Calculated properties

crystal	space group	system	theory	remark	result
TiS/ZnO(0001)	-	-	r²SCAN	-	γ_int -2.54 J m⁻²
Ba₂LaNb₀.₂₅Bi₀.₇₅O₆	#12	random mixed crystal	r²SCAN	-	energy of mixing 0.7 meV/atom; regular-solution coefficient of the mixing energy 0.040 eV per shared site; density 6.80 g/cc; relative excess volume V^E/V_Vegard 0.0 %
Pd₈CuGe₂	#71	-	r²SCAN	-	cell volume per atom 14.8 Å^3/atom
CuAg	P-6m2	on the lattice of PdAg	EAM (force field)	-	lowest optical phonon frequency at Γ (imaginary shown as negative) 73.03 1/cm
NaTl	#227	-	r²SCAN	-	CIELAB lightness L* 87; CIE a* 2; b* coordinate in CIELAB colour space 4; chroma (C*_ab) 4
V4IrAu	P4/mmm	-	PBEsol	without LO-TO splitting	ω_max(Γ) 280 1/cm
Y₃Fe₂Ni₄	#12	-	r²SCAN	-	4d orbital population per Y atom (occupied states) 2.2; occupied Y 4d band center relative to the Fermi level -2.17 eV; 3d orbital population per Fe atom (occupied states) 6.7; occupied Fe 3d band center relative to the Fermi level -2.89 eV; 3d orbital population per Ni atom (occupied states) 8.8; occupied Ni 3d band center relative to the Fermi level -2.15 eV
SrSn₃Se₄	#6	-	r²SCAN+rVV10	-	electric field gradient V_zz at Sr 3.87 ×10²¹ V/m²; η_Q(Sr) 0.74; Sr quadrupolar coupling magnitude 28.6 MHz; highest-frequency Sr NQR line 4.54 MHz
K₂ZrCl₄F₂	#12	-	r²SCAN+rVV10	-	energy above hull (E_hull) 43 meV/atom; atomization energy per atom 4.41 eV/atom; density 2.69 g/cc
Zr2(PO4)2(SO4)	Cc	-	r²SCAN	-	Fröhlich polaron coupling constant for holes 8.73; mean energy of the longitudinal polar phonons 81 meV
C₈H₇BrO	#9	-	r²SCAN+rVV10	-	elastic modulus c46 -0.7 GPa
Sr₂GeTeSe₅	#36	-	r²SCAN+rVV10	-	electric field gradient V_zz at Ge 5.99 ×10²¹ V/m²; η_Q(Ge) 0.70; Ge quadrupolar coupling magnitude 28.4 MHz; highest-frequency Ge NQR line 4.53 MHz; electric field gradient V_zz at Te -58.7 ×10²¹ V/m²; η_Q(Te) 0.07
La₂Pt₆Sb	#12	-	r²SCAN	-	E_form -0.95 eV/atom
BaOsGeO₆	#149	-	evGW@r²SCAN	doubtful	computed E_g 1.62 eV
BaNpO4	Pbcm	-	r²SCAN+rVV10	-	phonon mean free path at 50% cumulative lattice thermal conductivity at 300 K (BTE, r2SCAN) 17.3 nm; four-phonon contribution to the total scattering rate of heat-carrying phonons at 300 K (BTE, r2SCAN) 8.1 %
Ca3PaNp2N6	C2/m	-	r²SCAN	-	E_form -1.58 eV/atom
HgZn₂SSe₂	#156	Hg-site Li, 1 in 4	AM05	doubtful: the moment doesn't fit the electron count, so bands are partly filled on this k-mesh	M_tot per cell 0.555 μB; maximum local spin moment 0.105 μB
NbP₄O₁₂	#15	-	r²SCAN	-	max. atomic-sphere spin moment m_s 0.47 μB
CdIn₂SnAs₃P	#8	Cm order with 50% unlike pairs	r²SCAN	-	cell volume per atom 27.8 Å^3/atom
Pb₄ZrTi₃O₁₂(100) surface	#107	outermost layer half a plane of Pb₄O₄, subsurface ZrTi₃O₈	r²SCAN	-	surface energy per unit area 0.81 J m⁻²
ordered Hf₀.₅Zr₀.₅Ga	#38	-	r²SCAN	-	imaginary dielectric function ε_2 (interband only) at 0.5 eV 22; imaginary dielectric function ε_2 (interband only) at 0.75 eV 27; imaginary dielectric function ε_2 (interband only) at 1 eV 24; imaginary dielectric function ε_2 (interband only) at 1.25 eV 21; imaginary dielectric function ε_2 (interband only) at 1.5 eV 18; imaginary dielectric function ε_2 (interband only) at 2 eV 15
Y₂PaRu₂	#15	-	r²SCAN	-	density 8.82 g/cc; E_hull (compound itself excluded from the hull) 34 meV/atom; atomization energy per atom 5.95 eV/atom; total DOS at the Fermi energy 1.06 per eV per atom
La₃P₂Te(101̄0) surface	#164	outermost layer half a plane of LaTe, subsurface LaP	r²SCAN+rVV10	-	surface energy per unit area 1.34 J m⁻²
Ca₃PbCl₈	#166	-	r²SCAN+rVV10	-	energy above hull (E_hull) 44 meV/atom; atomization energy per atom 4.12 eV/atom; density 3.02 g/cc; SOC-corrected formation energy -2.402 eV/atom